With PET-OMat-S (machine-learned potential), we obtain for half-Heusler MgAuSn in F-43m a volume of the conventional unit cell of 277.2 Å³ and a number of atoms in the cell of 12.

With MACE-MPA-0 (machine-learned potential), we obtain for Ag2Cu3 in R-3m a unit cell volume (hexagonal axes, 15 atoms) of 219.7 Å³.

Calculations on Mg3Er in Fm-3m with PBEsol yield a unit cell volume of 388.4 Å³ and a number of atoms in the cell of 16.

Calculations on Hf3TiBi2P2 in P3m1 with PET-OMAD-S (machine-learned potential) yield a volume of the conventional unit cell of 160.8 Å³ and a number of atoms in the cell of 8.

With r2SCAN+U, we obtain for MgSb2O6 in P-31m a unit cell volume (9 atoms) of 105.0 Å³.

Calculations on YPdZnGe2 in I-4m2 with r2SCAN+SOC yield a conventional cell volume (Z = 2) of 179.5 Å³.

Calculations on PbSnSSe in P4/mmm with SevenNet-l3i5 (machine-learned potential) yield a unit cell volume (Z = 1) of 110.1 Å³.

With PBEsol, we obtain for PdAl2 in Fm-3m a conventional cell volume of 204.2 Å³ and a number of formula units Z of 4.

Calculations on V2AlC MAX phase in P63/mmc with r2SCAN yield a volume of the unit cell of 94.69 Å³ and a number of formula units Z of 2.

Calculations on NbCu7 in Fm-3m with r2SCAN yield a volume of the conventional unit cell of 405.1 Å³ and a number of formula units Z of 4.

Calculations on TlInTeSe in Cm with rev-vdW-DF2 yield a unit cell volume of 538.6 Å³ and a number of atoms in the cell of 16.

With rev-vdW-DF2, we obtain for YCI in C2/m a unit cell volume of 292.7 Å³, a number of formula units Z of 4 and a volume per atom of 24.39 Å³.

Calculations on BaRu(SO4)2 in C2/m with HSEsol yield a unit cell volume of 326.6 Å³ and a number of formula units Z of 2.

With r2SCAN, we obtain for HgAlSBr in P3m1 a unit-cell volume (4 atoms) of 112.7 Å³ and a volume per atom of 28.17 Å³.

Calculations on Ca4BiTe2Br in P2 with HSE06 yield a unit cell volume of 519.8 Å³ and a number of atoms in the cell of 16.

With r2SCAN, we obtain for Hf3TiO8 in P-43m a cell volume V of 127.2 Å³ and a number of atoms in the cell of 12.

Calculations on Na2Hg2CSe in P-6m2 with LDA yield a unit cell volume of 124.9 Å³ and a number of atoms in the cell of 6.

With r2SCAN+rVV10, we obtain for AgPtSe2 in I41/amd a unit cell volume of 312.3 Å³ and a number of atoms in the cell of 16.

With MACE-MPA-0 (machine-learned potential), we obtain for TiC in I4/mmm a unit-cell volume (Z = 2) of 40.66 Å³.

With SevenNet-0 (machine-learned potential), we obtain for ScAg2O4 in I41/a a conventional cell volume (Z = 4) of 327.0 Å³.

With r2SCAN+rVV10, we obtain for SrRhP in Pnma a volume of the unit cell (12 atoms) of 267.1 Å³.

With vdW-DF2, we obtain for CaIrNiSi2 in I-4m2 a volume of the unit cell of 174.1 Å³ and a number of formula units Z of 2.

Calculations on Sn4Sb3 in R-3m with r2SCAN yield a conventional cell volume (hexagonal axes, Z = 3) of 622.2 Å³ and a volume per atom of 29.63 Å³.

With rev-vdW-DF2, we obtain for In5P2As3 in R3m a volume of the unit cell (hexagonal axes, 30 atoms) of 849.1 Å³.